First-principles data

crystal; symmetry; functional; result
orthorhombic GaLiS2; -; optB86b-vdW; "cell volume 321.3 Å³; number of formula units Z 4"
tetragonal PbLi2GeS4; I-42m; r2SCAN0; unit cell volume (16 atoms) 330.9 Å³
tetragonal Sn2Ni9Sb; I4/mmm; PBE; "volume of the conventional unit cell 312.5 Å³; number of formula units Z 2; volume per atom 13.02 Å³"
Ti3AlC; Pm-3m; PBE; "cell volume 73.00 Å³; number of atoms in the cell 5"